Calculated properties

We ran r²SCAN on SrLaMnO4 in I4mm, no. 107 and found that its mean Mn spin magnetic moment including the spin polarization it induces is 3.98 Bohr magnetons. When Rb2LiVI6 in C2/m is calculated with r2SCAN+U+rVV10, the mean V spin magnetic moment including the spin polarization it induces is 2 Bohr magnetons. We ran r2SCAN+U on Cu3B7O13Br in F-43c and found that its mean Cu spin magnetic moment including the spin polarization it induces is 1 Bohr magnetons. When EuPd2P2 in I4/mmm, no. 139 is calculated with r2SCAN+U, the mean Eu spin magnetic moment including the spin polarization it induces is 6.97 Bohr magnetons. We ran r2SCAN+rVV10 on Rb4FeS4 in P4_2/nmc, no. 137 and found that its mean Fe spin magnetic moment including the spin polarization it induces is 4 Bohr magnetons. We ran r²SCAN on half-Heusler VFeSb and found that its mean V spin magnetic moment including the spin polarization it induces is 1.46 Bohr magnetons and its mean Fe spin magnetic moment including the spin polarization it induces is 1.46 Bohr magnetons. We ran r2SCAN+U on LaTi(PO4)2 in C2, no. 5 and found that its mean Ti spin magnetic moment including the spin polarization it induces is 1 Bohr magnetons. We ran r2SCAN+U on CaFeTeO6 in P-31c and found that its mean Fe spin magnetic moment including the spin polarization it induces is 4 Bohr magnetons. When KCoIrSe3 in P2_1/m, no. 11 is calculated with r²SCAN (remark: With all its spins parallel, the crystal lies 66 meV per spin above this order in r2SCAN, which is far more than in the model. So its spins don't follow the model, and none of these values can be relied on), the mean Co spin magnetic moment including the spin polarization it induces is 2.7 Bohr magnetons. When EuSn2I6 in R-3m, no. 166 is calculated with r2SCAN+U, the mean Eu spin magnetic moment including the spin polarization it induces is 6.96 Bohr magnetons. We ran r2SCAN+U on BaVWO6 in C2, no. 5 and found that its mean V spin magnetic moment including the spin polarization it induces is 1 Bohr magnetons. When BaSrCuO3 in C2/m, no. 12 is calculated with r²SCAN, the mean Cu spin magnetic moment including the spin polarization it induces is 0.53 Bohr magnetons. When ScInIrO6 in P-31c is calculated with r²SCAN, the mean Ir spin magnetic moment including the spin polarization it induces is 2.75 Bohr magnetons. When FeOs2O8 in P-3 is calculated with r²SCAN, the mean Fe spin magnetic moment including the spin polarization it induces is 2 Bohr magnetons. When C12H6MnN2O4 in C2/c, no. 15 is calculated with r2SCAN+rVV10, the mean Mn spin magnetic moment including the spin polarization it induces is 5 Bohr magnetons. We ran r2SCAN+rVV10 on C7H5MnNO5 in P2_1/c, no. 14 and found that its mean Mn spin magnetic moment including the spin polarization it induces is 5 Bohr magnetons. We ran r²SCAN on VNi4Pt4 in I4/mmm, no. 139 and found that its mean V spin magnetic moment including the spin polarization it induces is 2.48 Bohr magnetons. When NaFeIn2F6 in Fm-3m, no. 225 is calculated with r2SCAN+U, the mean Fe spin magnetic moment including the spin polarization it induces is 5 Bohr magnetons. When Ba2AgTaO6 in Fm-3m is calculated with r²SCAN, the mean Ag spin magnetic moment including the spin polarization it induces is 1.25 Bohr magnetons. We ran r2SCAN+U on SrEuBr4 in P2/m, no. 10 and found that its mean Eu spin magnetic moment including the spin polarization it induces is 6.97 Bohr magnetons. When VS in P6_3/mmc, no. 194 is calculated with r²SCAN (remark: With all its spins parallel, the crystal lies 622 meV per spin above this order in r2SCAN, which is far more than in the model. So its spins don't follow the model, and none of these values can be relied on), the mean V spin magnetic moment including the spin polarization it induces is 2.61 Bohr magnetons. When TiCrGe in Pnma, no. 62 is calculated with r²SCAN, the mean Cr spin magnetic moment including the spin polarization it induces is 2.09 Bohr magnetons. When KNaCoO3 in C2/c is calculated with r2SCAN+U, the mean Co spin magnetic moment including the spin polarization it induces is 3 Bohr magnetons. When pyrochlore Tb2Ru2O7 is calculated with r²SCAN, the mean Ru spin magnetic moment including the spin polarization it induces is 1.86 Bohr magnetons.